PuMnRbO<sub>6</sub> [P312] / DFT-r2SCAN / total magnetic moment per atom 0.4 μB/atom
Ga<sub>2</sub>FeLa<sub>6</sub> [P-62m] / DFT-r2SCAN / maximum spin moment within an atomic sphere 2.66 μ_B
C<sub>12</sub>H<sub>18</sub>N<sub>2</sub>O<sub>3</sub>S [P-1] / r2SCAN + SOC / spin splitting of the valence band 0.00 meV / valence-band spin-splitting coefficient α 0.00 eV Å / spin-orbit-induced spin splitting in the conduction band 0.00 meV / conduction-band spin-splitting coefficient α 0.00 eV Å
Pt<sub>14</sub>MnNb [P4/mmm], neutral V<sub>Pt</sub> defect (site 2 of 5), periodic cell with 32 atoms / DFT-r2SCAN / mean outward relaxation of the nearest neighbours around the defect -0.042 Å / maximum host-atom displacement 0.073 Å
YAB (YAl3(BO3)4) [R32] / DFT-r2SCAN / largest electro-optic tensor element r<sub>ij</sub> 1.43 pm/V / largest product of the cubed refractive index and the Pockels coefficient 8.05 pm/V / largest n³r divided by the dielectric constant along the field 0.82 pm/V
Ru<sub>4</sub>Zr<sub>3</sub>Sc [Pmmm] / DFT-r2SCAN / unscreened Drude plasma energy 5.07 eV / smallest eigenvalue of the unscreened plasma frequency tensor 4.75 eV / lowest plasmon frequency 11.62 eV / solar energy absorption of an opaque layer 46 % / T<sub>vis</sub> of a 10 nm film 23 % / width of the energy range where the principal components of Re ε differ in sign 0.00 eV
TlMg<sub>2</sub>Li (110) [Fm-3m], TlMg2Li-terminated, with TlMg2Li beneath / DFT-r2SCAN / work function φ 3.8 eV
Ta<sub>2</sub>InAlO<sub>8</sub> [Cm], fixed InFeTa<sub>2</sub>O<sub>8</sub> cell / DFT-HSE06 / average nearest-neighbour interatomic distance 1.923 Å / average Al-site bond length (6 nearest neighbors) 2.011 Å
stannite InZn<sub>2</sub>CuS<sub>4</sub> / DFT-r2SCAN / theoretical density 4.46 g/cm^3 / decomposition energy ΔE<sub>d</sub> (compound minus competing phases) 5 meV per atom / cohesive energy (E<sub>coh</sub>) 3.44 eV/atom
IrPTe [P213] / PET-MAD-S 1.6 (machine-learned potential) (remark: without LO-TO splitting) / highest-frequency Γ mode without LO–TO splitting 364 cm^-1
Pd<sub>2</sub>MgP [Pnma] / DFT-r2SCAN / C<sub>abs</sub>/V of a small sphere in water (400–700 nm) 18 μm²/μm³ / C<sub>abs</sub>/V of a small sphere in water (700–1350 nm) 6.8 μm²/μm³
Cd<sub>2</sub>Pb<sub>4</sub>Se<sub>5</sub>Te [P-3m1], (0001)-plane biaxial strain: -0.75% / PET-MAD-S 1.6 (machine-learned potential) / lowest optical-branch frequency at the BZ center (negative for an imaginary mode) 25.26 cm^-1